Calculated properties

Sr3Ni7B2 (R-3m); r2SCAN (remark: metallic, and in good metals electrons carry most of the heat); K/G: 2.09; longitudinal speed of sound: 4.86 km s⁻¹; S-wave velocity V_S: 2.63 km s⁻¹; mean sound velocity v_m: 2.93 km s⁻¹; Θ_D: 359 K; theoretical minimum κ_L: 0.95 W/m-K
Ba(BF4)F (P21/m), (1 1 -1)-oriented surface; r2SCAN; surface formation energy: 0.3 J/m²
Bi4Te3Se3 (R3m); r²SCAN+rVV10; nearest-neighbour bond length d(Bi–Se): 2.88 angstrom; nearest-neighbour bond length d(Bi–Te): 3.03 angstrom
Ta4Co5As5 (I-4), point defect Te_As, 2c site (0, 0.5, 0.25); r²SCAN with HSE06 band edges; (0/+) CTL above the VBM: 1.83 eV; (0/+) CTL below the CBM: 0.05 eV
Hf9Mo4Fe (P63/mmc); r2SCAN; per-atom electron population of the occupied Hf(5d) states: 3.0; normalized first moment of the occupied Hf 5d projected density of states about E_F: -1.69 eV; per-atom electron population of the occupied Mo(4d) states: 5.3; normalized first moment of the occupied Mo 4d projected density of states about E_F: -2.04 eV; per-atom electron population of the occupied Fe(3d) states: 7.0; normalized first moment of the occupied Fe 3d projected density of states about E_F: -1.78 eV
SiGeO4 (I-4), 1/1 superlattice; HSE06 (remark: doubtful: two programs disagree under PBEsol); average nearest-neighbour interatomic distance: 1.636 angstrom; average distance between Ge and its 4 nearest neighbours: 1.728 angstrom
Ti2CoP (P21/m); r2SCAN; nearest-neighbour bond length d(Co–P): 2.24 angstrom; nearest-neighbour bond length d(Ti–Co): 2.48 angstrom
C2/c SrGeO3(10-1) on Pnma GeSe(100); r²SCAN+rVV10 with HSE06 band edges; valence band offset E_v(SrGeO3) − E_v(GeSe): -3.62 eV; conduction band offset E_c(SrGeO3) − E_c(GeSe): 0.320 eV